Calculated properties

r²SCAN+SOC gives CaPdGa (space group P21/c) (remark: doubtful: it includes the strain energy of another functional's geometry) a formation energy of -0.77 eV/atom.

TM predicts that Sn substituting for Ga (4-fold site) in Ca2ZnGa3Al4 (space group P-4m2) (1 in 12) has a density of states within about 0.4 eV of the Fermi level of 0.253 states/eV per atom.

DFT-r2SCAN predicts that MgZrAg (space group P4/nmm) has a shear modulus of 42 GPa and a Young's modulus of 106 GPa.

DFT-r2SCAN gives Cu4MnS4 (space group I-42m) a log moment slope with log volume of 0.76 and a hydrostatic bulk modulus of 81.8 GPa.